DFT results

Formula, Space group, Method, Cell volume V (Z = 2) [Å³], Volume per atom [Å³]
Ag2HgSiTe4, I-42m, PET-OMAD-S (machine-learned potential), 492.9, 30.80